First-principles data

Calculations on GeWO5 [Cc] with r2SCAN+rVV10 yield a unit cell volume (28 atoms) of 360.9 Å³.